Calculated properties

Calculations on aluminum nitride with r2SCAN for the defects, against the other code's G0W0 band edges yield a p-type pinning level above the G0W0 valence band edge of 0.85 eV and an n-type pinning energy below the G0W0 conduction band minimum of -0.06 eV.